Q: What does PET-MAD-S 1.6 (machine-learned potential) give for In2AsSb (No. 115)?
A: The volume of the conventional unit cell is 126.2 Å³ and the number of atoms in the cell is 4.

Q: What does SevenNet-0 (machine-learned potential) give for Lu2Sc2Cu4O4SeS3 (No. 107)?
A: The volume of the conventional unit cell is 463.2 Å³, the number of atoms in the cell is 32 and the volume per atom is 14.47 Å³.

Q: What does r²SCAN give for ScWGe2 (No. 62)?
A: The volume of the conventional unit cell (48 atoms) is 829.9 Å³.

Task: estimate the PBEsol result for NbIrLi (No. 189).
Answer: volume of the conventional unit cell 130.2 Å³, number of formula units Z 3 and volume per atom 14.46 Å³

Task: estimate the PBEsol result for Pd2AuZn3 (P4/mmm).
Answer: volume of the conventional unit cell 85.60 Å³ and number of atoms in the cell 6

Q: What does LDA give for IrRhCu2 (No. 99)?
A: The volume of the conventional unit cell (Z = 1) is 49.54 Å³.

Q: What does SevenNet-0 (machine-learned potential) give for PbSnMoO6 (P312)?
A: The volume of the conventional unit cell (9 atoms) is 136.2 Å³ and the volume per atom is 15.14 Å³.

Task: estimate the HSE06+D3(BJ) result for ZrTa3Ge4Te4 (No. 107).
Answer: volume of the conventional unit cell 491.6 Å³ and number of atoms in the cell 24

Q: What does r²SCAN give for SiSn (No. 225)?
A: The volume of the conventional unit cell (8 atoms) is 177.4 Å³.

Q: What does r²SCAN give for Ba2TiO3 (No. 71)?
A: The volume of the conventional unit cell (12 atoms) is 213.4 Å³.

Q: What does PET-OMat-S (machine-learned potential) give for RuNiAgAl2 (No. 107)?
A: The volume of the conventional unit cell (10 atoms) is 139.2 Å³.

Task: estimate the PBEsol result for Ag2In2SnSb (No. 115).
Answer: volume of the conventional unit cell 146.7 Å³ and number of atoms in the cell 6

Task: estimate the r²SCAN result for SrRhSi (P4/nmm).
Answer: volume of the conventional unit cell (Z = 2) 148.6 Å³ and volume per atom 24.77 Å³

Task: estimate the PBE+U result for CaCoCr3O8 (No. 166).
Answer: volume of the conventional unit cell (hexagonal axes) 489.8 Å³, number of formula units Z 3 and volume per atom 12.56 Å³

Task: estimate the r²SCAN result for TiPd4Au (No. 67).
Answer: volume of the conventional unit cell (24 atoms) 366.7 Å³

Q: What does EAM (force field) give for PtAg2 (No. 139)?
A: The volume of the conventional unit cell (6 atoms) is 95.44 Å³ and the volume per atom is 15.91 Å³.